When MoCa₃O₆ (#14) is calculated with r2SCAN+rVV10, the unit cell volume (20 atoms) is 252.6 Å³.
When Zn₃Pd₂Sr (#191) is calculated with DFT (r2SCAN), the unit cell volume is 109.9 Å³ and the number of formula units Z is 1.
We ran PET-OMat-S (machine-learned potential) on Mg4IrPtSi2 (P-6m2) and found that its unit cell volume is 136.4 Å³ and its number of formula units Z is 1.
When Ga₈Ag₃CuV₂Zr₂ (#42) is calculated with DFT (r2SCAN) (remark: doubtful: the cells may be in different spin or electronic states, so their differences needn't come from the stated change), the unit cell volume (64 atoms) is 1058 Å³.
We ran PET-OMat-S (machine-learned potential) on PtPdGeSi (#31) and found that its unit cell volume (8 atoms) is 128.0 Å³.
We ran HSEsol on Ba2AuCu (R3m) and found that its conventional cell volume (hexagonal axes, 12 atoms) is 448.1 Å³ and its volume per atom is 37.34 Å³.
We ran DFT-PBEsol on GaAgMg₂S₄ (#121) and found that its cell volume is 347.3 Å³ and its number of formula units Z is 2.
When GaCuTe₂ (#8) is calculated with BEEF-vdW, the cell volume is 234.2 Å³ and the number of atoms in the cell is 8.
When Pt₇Nb (#225) is calculated with DFT (r2SCAN), the volume of the conventional unit cell is 496.8 Å³, the number of formula units Z is 4 and the volume per atom is 15.53 Å³.
When Cu₃Co (#166) is calculated with DFT-PBE, the unit cell volume (hexagonal axes, 12 atoms) is 139.4 Å³.
When TiAg6Al5 (Cmmm) is calculated with DFT-PBEsol, the unit cell volume (24 atoms) is 388.0 Å³ and the volume per atom is 16.17 Å³.
We ran PET-OMat-S (machine-learned potential) on LaMg₂Eu (#225) and found that its unit cell volume is 508.9 Å³, its number of formula units Z is 4 and its volume per atom is 31.81 Å³.
We ran DFT-PBE on CaBaOS (#160) and found that its unit cell volume (hexagonal axes, Z = 3) is 274.5 Å³.
We ran r2SCAN+rVV10 on antifluorite Rb2Se (Fm-3m) and found that its cell volume (Z = 4) is 508.1 Å³.
We ran hybrid DFT (HSE06) on Eu₂O₂Se (#164) and found that its conventional cell volume (Z = 1) is 91.23 Å³ and its volume per atom is 18.25 Å³.
When W₃ZnK₄O₁₂ (#2) is calculated with DFT (r2SCAN), the volume of the unit cell is 707.2 Å³ and the number of formula units Z is 2.
When CaH₂ (#225) is calculated with r2SCAN+D3(BJ), the volume of the unit cell (12 atoms) is 155.9 Å³ and the volume per atom is 12.99 Å³.
We ran PET-OMAD-S (machine-learned potential) on Ba2Al2O5 (C2/m) and found that its unit cell volume (18 atoms) is 252.3 Å³.
When InTeCl (#14) is calculated with r2SCAN+rVV10, the conventional cell volume is 741.8 Å³, the number of formula units Z is 8 and the volume per atom is 30.91 Å³.
We ran revTPSS on Al₂Co (#227) and found that its conventional cell volume is 1248 Å³ and its number of formula units Z is 32.
When Fe2Si2O7 (Aea2) is calculated with r2SCAN+U, the cell volume V (Z = 4) is 649.4 Å³ and the volume per atom is 14.76 Å³.
When CuP₂ (#14) is calculated with DFT (r2SCAN), the unit cell volume is 191.8 Å³ and the number of formula units Z is 4.
We ran DFT-PBEsol on MgZn4S3Te2 (Cm) and found that its conventional cell volume is 463.0 Å³ and its number of formula units Z is 2.
When WNb₂O₈ (#59) is calculated with DFT (r2SCAN), the volume of the unit cell is 307.8 Å³ and the number of formula units Z is 2.
We ran GFN1-xTB (tight binding) on PbSn₂Si₅ (#8) and found that its unit cell volume (Z = 2) is 412.0 Å³.
When AgHg2GaS2Se2 (Cm) is calculated with DFT (r2SCAN), the volume of the conventional unit cell is 407.5 Å³ and the number of formula units Z is 2.
We ran hybrid DFT (HSE06) on Sc₆CSb (#148) and found that its unit cell volume (hexagonal axes, Z = 3) is 514.1 Å³.
We ran r2SCAN+U on Mn₂Na₇Cl₈F₃ (#25) and found that its conventional cell volume (Z = 1) is 421.6 Å³.
When SnY₂Se (#166) is calculated with r2SCAN+rVV10, the volume of the conventional unit cell (hexagonal axes) is 323.8 Å³ and the number of atoms in the cell is 12.
We ran hybrid DFT (HSE06) on V₁₂BeCa₃O₃₂ (#1) and found that its volume of the conventional unit cell is 644.6 Å³ and its number of atoms in the cell is 48.
When AlGaYLa (#216) is calculated with DFT (r2SCAN), the conventional cell volume (Z = 4) is 402.0 Å³.
When MgP₄ (#14) is calculated with DFT (r2SCAN), the unit cell volume (Z = 2) is 197.4 Å³.